Computed values

* NiGeO3 (R-3): r2SCAN+U+rVV10 volume 10 Å³ per atom